{"compound": "Ta3CAs", "space_group": "Cmcm", "method": "r²SCAN", "magnetic moment per formula unit [μB]": 0.00}
{"compound": "Sc2CoCrO6 (scandium cobalt chromium oxide)", "space_group": "R-3", "method": "BEEF-vdW", "remark": "another spin order may be lower", "total spin moment [μB per formula unit]": 3.0}
{"compound": "BaZn2", "space_group": "Imma", "method": "r2SCAN+rVV10", "total magnetic moment [μB/formula unit]": 0.00}
{"compound": "intermetallic TiOsFeAl", "space_group": "F-43m", "method": "SCAN+rVV10", "remark": "another spin order may be lower", "total magnetic moment [μB/formula unit]": 0.90}